Computed values

Compound, Space group, Method, Remark, Electron effective mass in the heaviest direction [m_e]
manganese tribromide, P1̄, r²SCAN+rVV10, or more, 50
CaMg4O5, R-3m, "a calculation of effective masses (r²SCAN on HSE06's structure, without spin-orbit coupling)", or more, 50
scandium oxychloride, Pmmn, r²SCAN+D4, or more, 50